tetragonal As₄BePbSnZn (space group #82) by GGA-PBEsol -> frequency of the highest optical mode at Γ in the computed cell 520.9 cm⁻¹, BeZnSn₂As₄–BeZnPb₂As₄ mixing energy (I-4 endmembers as reference) -2.435 meV atom⁻¹
tetragonal InSn (space group #123) by HSE -> V/N 27.2 Å3/atom
tetragonal Ga₃Ir₄Sr₂Zn (space group #115) by r²SCAN (remark: metallic, and in good metals electrons carry most of the heat) -> Pugh's ductility index (B/G) 2.96, speed of longitudinal sound waves 4.08 km s⁻¹, shear wave velocity 1.97 km s⁻¹, vm 2.21 km s⁻¹, ΘD 247 K, minimum phonon thermal conductivity 0.63 W m⁻¹ K⁻¹
rhombohedral AsHfNZn (space group #166) by a learned potential, on a structure that the potential relaxed and DFT didn't -> equilibrium volume V0 from ML force field relaxation only (no DFT relaxation) 15.65 Å3/atom, MLIP formation energy (MLIP-relaxed structure, no DFT relaxation) -0.952 eV per atom, ΔE_MLIP vs. competing phases (MLIP-relaxed, not DFT-relaxed) 106 meV atom⁻¹
MnInMoF6 (space group P-31c) by r²SCAN+U -> net magnetization 0.89 Bohr magnetons per atom
hexagonal Mg₂O₈Ti₃ (space group #186), oxygen self-interstitial, in the growth regime where the defect forms most readily by r²SCAN with HSE06 band edges (remark: further charges may be stable) -> E_f(q = -2, EF = E_VBM) 8.02 eV
hexagonal Bi₂Na₃PSr₃ (space group #189) by r²SCAN+rVV10 shifted to the HSE06 gap -> refractive index in the long-wavelength limit 2.96, electronic part of the relative permittivity (εel) 8.78, n(589 nm) 3.78, long-wavelength birefringence 0.028, Δn at 589 nm 0.865, photon energy at which the direct absorption coefficient reaches 1 μm⁻¹ 1.47 eV
triclinic ordered Ga₀.₅Al₁.₅O₃ (space group #2), gallium-site magnesium by DD-RSH-CAM (remark: further charges may be stable) -> ZPL (e⁻ capture at q = 0) 5.25 eV, dFC (electron capture, initial charge state 0) 1.65 eV, average phonon energy ⟨ħω⟩ for electron trapping at a defect of charge 0 72 meV, HR factor S, lower limit (e⁻ capture, charge state 0) 22.8, classical barrier for electron capture by multiphonon emission at a center of charge 0 1.96 eV, Eem (radiative e⁻ capture, initial charge 0) 3.60 eV
C17H17ClN2O3 (space group P-1), H vacancy, site 2i at 0.14 0.57 0.31 by r²SCAN+rVV10 with HSE06 band edges (remark: further charges may be stable) -> number of unpaired spins in charge state +1 0.00, number of unpaired spins in charge state 0 1
orthorhombic IPS (space group #19) by r²SCAN+rVV10 -> electron effective mass along [100] 1.3 m0, electron m* (∥ c) 1.6 m0, electron effective mass along the b axis 11 m0
RuRh2Pt (space group I4/mmm) by PET-OMat-S (machine-learned potential) -> isotropic shear modulus μ (Hill approximation) 146.8 GPa, VRH-averaged elastic modulus E 370.9 GPa, C11 405.5 GPa, C12 190.8 GPa, C13 186.9 GPa, C33 407.4 GPa
monoclinic AuPd (space group #12) by HSE12s -> min. optical phonon freq. at Γ (imag. as negative) 71.95 cm⁻¹
La2MgAl2 (space group P4/mbm) by r²SCAN -> principal EFG component Vzz at the Al site -2.05 ×10²¹ V/m², asymmetry parameter η of the Al EFG tensor 0.84, Al quadrupolar coupling magnitude 7.26 MHz, highest-frequency Al NQR line 1.97 MHz
orthorhombic B₄HfY (space group #71) by r²SCAN -> electrical resistivity at 300 K 9.1 μΩ·cm
hexagonal Al₃PdSi₂Sr₃ (space group #189) by r²SCAN -> plasma frequency ωp 2.89 eV, rms Fermi velocity ⟨v_F²⟩^(1/2) 4.34 ×10⁵ m/s, ρ0 × λ 29.0 ×10⁻¹⁶ Ω m², smallest principal plasma frequency 1.85 eV, plasma frequency along the direction where it is highest 3.29 eV, best-axis ρλ 22.8 ×10⁻¹⁶ Ω m²
tetragonal In₂MgO₄ (space group #91), temp. 600 K by r²SCAN -> κ_lat (a axis) 6.6 W m⁻¹ K⁻¹, phonon thermal conductivity along b 6.6 W m⁻¹ K⁻¹, κL along c 7.1 W m⁻¹ K⁻¹